Compound & Symmetry & Case & Method & Electronic specific heat coefficient [mJ/(mol K²)] \\
\hline
Pd$_{3}$Cd & #221 & - & PBEsol+DMFT & 6.532 \\
MoGe & #198 & - & PBEsol+DMFT & 3.980 \\
WTiO$_{4}$ & #109 & +0.8% biaxial strain in the (001) plane & PBEsol+DMFT & 8.826 \\
Pt$_{3}$Rh & #221 & at 4 GPa & PBEsol+DMFT & 20.056 \\
CoPtAs & #129 & - & PBEsol+DMFT & 2.628 \\
CoCuAl$_{5}$ & #160 & (11$\bar{2}$0) slab, 4.2 Å film & PBEsol+DMFT & 38.458 \\
CaCo4In6 & I-42m & (001) surface, 9.5 Å film & PBEsol+DMFT & 61.54 \\
TiMo$_{2}$TaSi$_{4}$ & #25 & - & PBEsol+DMFT & 10.016 \\